First-principles data

- triclinic Ba2Si(BF4)2F6 (space group P1): r2SCAN theoretical band gap 8.97 eV
- orthorhombic Sc3Pt2Al (space group Immm), -3% biaxial strain in the (001) plane: vdW-DF3-opt1 theoretical band gap 0.00 eV
- tetragonal BaPdZnSb2 (space group P4/nmm), (110) surface, 9.5 Å film: HSE03+SOC theoretical band gap 0.00 eV
- monoclinic ordered Hf0.25Zr0.25Ti0.5Se0.5Te1.5 (space group Pm), 1 + 1 superlattice: HSE06+D3(BJ) theoretical band gap 0.00 eV
- triclinic Ge3CO8 (space group P1), on the lattice of Si3CO8: HSE06 theoretical band gap 6.02 eV
- rhombohedral KCrF6 (space group R-3), spins up-up-down: HISS (remark: doubtful) theoretical band gap 4.07 eV
- orthorhombic ordered In0.25Ga0.25Al0.5N (space group Amm2): HSE06 theoretical band gap 2.90 eV
- tetragonal Ba2CuO2F2 (space group I4/mmm), at 4 GPa: HSE06 theoretical band gap 0.00 eV
- CuInBr4 (space group C2/m), -2.4% biaxial strain in the (100) plane: GLLB-SC theoretical band gap 2.15 eV
- orthorhombic TaMnNi5Rh (space group Pmmm): MS1 theoretical band gap 0.00 eV
- Mg3Y3CuSi2 (space group P-62m), (10-10) surface, 6.2 Å film: HSE06 theoretical band gap 0.00 eV
- orthorhombic YZr5In6 (space group Immm): r2SCAN theoretical band gap 0.00 eV
- CsCdAs (space group C2/m), on the lattice of CsZnAs: ωB97X theoretical band gap 4.74 eV
- monoclinic Cs4Re6Se13 (space group C2/c): HSE06 theoretical band gap 1.84 eV
- trigonal LiPuBe2H8 (space group P-3): HSE06 theoretical band gap 1.62 eV
- Y6WO12 (space group R-3), at 12 GPa: DD-RSH-CAM theoretical band gap 5.40 eV